Calculated properties

- cubic TiS2: r2SCAN meta-GGA unit cell volume 944.6 Å³, number of atoms in the cell 48
- Ni2O(SO4) (I4_1/amd, tetragonal): r2SCAN+U unit cell volume 349.1 Å³, number of formula units Z 4, volume per atom 10.91 Å³
- ordered MoSe1.75S0.25 (R3m, rhombohedral): PBE+D3(BJ) unit cell volume (hexagonal axes, 36 atoms) 698.4 Å³
- C (R-3m, rhombohedral): rVV10 unit cell volume (hexagonal axes, 12 atoms) 109.0 Å³
- CaSn2 (P-3m1, trigonal): r2SCAN meta-GGA unit cell volume (Z = 1) 91.26 Å³
- hollandite BaRu6O12 (P4/n, tetragonal): r2SCAN meta-GGA unit cell volume 923.4 Å³, number of formula units Z 4
- NbBi2 (I4/mcm, tetragonal): r2SCAN meta-GGA unit cell volume 296.5 Å³, number of formula units Z 4, volume per atom 24.71 Å³
- simple cubic Bi: DFT-LDA unit cell volume 32.79 Å³, number of atoms in the cell 1, volume per atom 32.79 Å³
- TiNb4 (R-3m, rhombohedral): OFR2 unit cell volume (hexagonal axes) 262.2 Å³, number of formula units Z 3, volume per atom 17.48 Å³
- Hg2SSe (R3m, rhombohedral): Stillinger-Weber (force field) unit cell volume (hexagonal axes) 318.8 Å³, number of formula units Z 3
- ordered Ge0.5Sn0.5O2 (Cmmm, orthorhombic): rigid-ion Morse (force field) unit cell volume 127.6 Å³, number of atoms in the cell 12
- HfMoWO8 (P3m1): SevenNet-l3i5+D3(BJ) (machine-learned potential) unit cell volume (Z = 1) 180.8 Å³